r2SCAN meta-GGA gives In2TiTa2S6 in C2/m an ω_p of 2.37 eV, a Fermi velocity v_F (rms) of 3.84 ×10⁵ m/s, a ρ_0λ product of 36.4 ×10⁻¹⁶ Ω m², a plasma frequency along the direction where it is lowest of 1.62 eV, a maximum plasma energy ħω_p of 3.34 eV and a ρλ along the most favorable axis of 21.1 ×10⁻¹⁶ Ω m².